Calculated properties

Formula & Space group & Functional & Result \\
\hline
Li3Ni4P4 & I4/mmm & r2SCAN meta-GGA & unit cell volume 286.7 Å³; number of atoms in the cell 22 \\
samarium tantalum oxynitride & P2_12_12_1 & r2SCAN meta-GGA & unit cell volume 254.6 Å³; number of formula units Z 4 \\
beta-gallium(II) sulfide & - & DFT-LDA & unit cell volume 165.4 Å³; number of formula units Z 4 \\
D022 zirconium trialuminide & I4/mmm & r2SCAN meta-GGA & unit cell volume 139.7 Å³; number of formula units Z 2; volume per atom 17.46 Å³ \\
Y2NiPtC & P4/mmm & DFT (PBEsol) & unit cell volume 86.12 Å³; number of formula units Z 1 \\
Hg3ZnSe2Te2 & Pmm2 & r²SCAN+SOC & unit cell volume 242.7 Å³; number of formula units Z 1 \\
CoFeO(PO4) & Pnma & r²SCAN+U & unit cell volume 351.0 Å³; number of formula units Z 4; volume per atom 10.97 Å³ \\
Co3Fe & C2/m & SevenNet-0 (machine-learned potential) & unit cell volume 88.52 Å³; number of formula units Z 2; volume per atom 11.07 Å³ \\